DFT results

r²SCAN run on Ce3Pb5Sn2 (space group Cmmm) finished: magnetic moment = 0.12 μB per atom